[r²SCAN] orthorhombic Au5Zn6 [Immm]: energy above the convex hull = 16 meV per atom, atomization energy per atom = 2.57 eV per atom, N(E_F) = 0.27 per eV per atom, unrenormalized Sommerfeld coefficient γ_0 = 7.0 mJ/(mol K²), density ρ = 12.79 g/cm³, ΔE_f with SOC = -0.217 eV per atom